Simulation summary

At the r²SCAN level, SrCo2GaN (No. 63) shows a V_zz(N) of -1.50 ×10²¹ V/m², an electric field gradient asymmetry η at the nitrogen nucleus of 0.69, a magnitude of the N quadrupole coupling constant of 0.740 MHz and a highest nuclear quadrupole resonance frequency of nitrogen of 0.683 MHz.
At the r2SCAN+rVV10 level, double-layer ThTe2Br2 shows a normal stiffness per unit area of 34.1 GPa/nm, an interlayer shear stiffness of 13.5 GPa/nm and a spacing between the closest atomic planes of the two layers of 1.97 Å.